Calculated properties

DFT-PBEsol predicts that cubic Li2MgGa intermetallic in Fm-3m has a conventional cell volume of 259.0 Å³ and a number of formula units Z of 4.